| Crystal | Symmetry | Method | Result |
|---|---|---|---|
| orthorhombic silicon monophosphide | - | r2SCAN+rVV10 | spontaneous polarization Ps 0.0 μC cm⁻²; upper limit of the energy barrier to polarisation reversal 3.2 meV/atom; polar double-well depth (upper bound) 3.2 meV/atom; energy difference ΔE (non-polar reference minus polar structure) 3.2 meV/atom |
| brownmillerite barium indium oxide | - | r2SCAN meta-GGA | spontaneous polarization Ps 27.5 μC cm⁻²; upper limit of the energy barrier to polarisation reversal 68.5 meV/atom; polar double-well depth (upper bound) 68.5 meV/atom; upper bound on the ideal switching field 36.7 MV/cm; energy difference ΔE (non-polar reference minus polar structure) 68.5 meV/atom |
| Bi6VO16P2 | C2 | r2SCAN+U | spontaneous polarization Ps 31.3 μC cm⁻²; upper limit of the energy barrier to polarisation reversal 5.6 meV/atom |
| Mo2Se3S | P-6m2 | r2SCAN+rVV10 | spontaneous polarization Ps 0.0 μC cm⁻² |